Calculated properties

- MnSe3Th in Cmcm: r²SCAN calculated least direct gap 1.15 eV, calculated band gap with spin-orbit coupling 0.92 eV